Calculations on C15 LaOs<sub>2</sub> (Fd-3m) with the RPA on formation and cohesion (on r²SCAN's orbitals) yield a formation energy by the RPA of 0.051 eV per atom.
With r²SCAN, we obtain for Y<sub>3</sub>RhPd<sub>2</sub>In<sub>2</sub>Sn (Amm2) an electrons per atom (filled shells, Y 4d) of 2.0, a band centre from the Fermi level (filled shells, Y 4d) of -2.29 eV, an electrons per atom (filled shells, Rh 4d) of 8.5, a band centre from the Fermi level (filled shells, Rh 4d) of -2.25 eV, an electrons per atom (filled shells, Pd 4d) of 9.3 and a band centre from the Fermi level (filled shells, Pd 4d) of -3.36 eV.
With r²SCAN, we obtain for KAl(CO<sub>3</sub>)(OH)<sub>2</sub> (Cmcm) an energy above hull of 0.0 meV/atom, a cohesive energy of 5.09 eV/atom and a density of 2.51 g/cm³.
Calculations on F-43m GaN(110) on R3m BaTiO3(11-20) with r²SCAN+rVV10 with HSE06 band edges yield a valence offset (film less substrate) of 1.75 eV and a conduction offset (film less substrate) of 1.08 eV.
With r²SCAN, we obtain for Li2RuF6 (P4_2/mnm, tetragonal) an elastic constant (C11) of 83.7 GPa, an elastic constant (C12) of 50.1 GPa, an elastic constant (C13) of 34.1 GPa, an elastic constant (C33) of 103 GPa, an elastic constant (C44) of 34.2 GPa and an elastic constant (C66) of 43.9 GPa.
Calculations on CdAlBiTe (R3m) with PBEsol yield a formation energy of -0.14 eV/atom.
With r²SCAN, we obtain for ZrCoZn2 (Cmcm) a mean Bader charge (Zr) of 1.46 e, a mean Bader charge (Co) of -0.83 e and a mean Bader charge (Zn) of -0.31 e.
Calculations on C<sub>14</sub>H<sub>14</sub>O<sub>7</sub>Zn (P2<sub>1</sub>) with r²SCAN+rVV10 yield an energy above hull of 150 meV/atom, a cohesive energy of 5.00 eV/atom and a density of 1.81 g/cm³.
With r²SCAN, we obtain for LiReF6 (R-3) a Curie temperature of 6.4 K, a mean field temperature of 9.4 K, a Curie Weiss temperature of 9.4 K, a magnon bandwidth of 5.5 meV, a spin wave stiffness of 7.8 meV Å² and an exchange stiffness of 0.06 pJ/m.
Calculations on RuBi4I2 (I4/m) with HSE06+SOC yield a undoped carriers of each sign (600 K) of 9e+16 per cm³ and a undoped carriers of each sign (900 K) of 2.4e+18 per cm³.
With r²SCAN+rVV10 with HSE06 band edges, we obtain for P6_3/mmc Ti(10-10) on top of P6_3/mmc BaNiO3(10-10) (remark: this method failed a lab check: a barrier's change between two metals on one substrate) an electron barrier of 0.33 eV and a hole barrier of 2.87 eV.
With v2-sregTM, we obtain for MgRhZn (Amm2) (+2% (100) biaxial strain) a density of states within about 0.2 eV of the Fermi level of 0.259 states/eV per atom.
With r²SCAN, we obtain for Ac<sub>2</sub>H<sub>2</sub>TeS (P-3m1) an electron density of states mass of 0.36 m_e, an effective density of conduction states at 300 K of 5.5e+18 per cm³, a distance to the next conduction band of 0.55 eV, a hole mass of 2.2 m_e, a hole density of states mass of 4.0 m_e and an effective density of valence states at 300 K of 2e+20 per cm³.
Calculations on ordered MgS<sub>0.8</sub>Te<sub>0.2</sub> (I-4m2) (-1% (001) biaxial strain) with SG4 yield a static dielectric constant of 7.1.
Calculations on ordered Sr<sub>2.5</sub>Ca<sub>0.5</sub>Sb<sub>2</sub> (C2/m) with r²SCAN+rVV10 shifted to the HSE06 gap yield a calculated onset above band gap of 0.29 eV, an onset of direct absorption at 10 per μm of 1.95 eV, a direct absorption at 589 nm of 17 per μm and an efficiency of an ideal solar cell 0.5 μm thick by direct absorption of 11.2 %.
Calculations on Mg<sub>4</sub>ZnS<sub>2</sub>Se<sub>3</sub> (Imm2) (-1.5% (001) biaxial strain) with LDA yield a calculated smallest direct gap of 2.178 eV.